At the r2SCAN meta-GGA level, tetragonal Al3Co2Nb [P4/mmm] shows a ΔHf of -0.5 eV atom⁻¹. According to r2SCAN+rVV10, triclinic C36H30O6 [P-1] has a ΔHf of -0.1 eV atom⁻¹.